Calculated properties

triclinic Sm2Cu(SO4)2(TeO3)2 (space group P-1)
functional: r2SCAN
Cu spin moment magnitude (with SOC, without 4f moments): 0.68 Bohr magnetons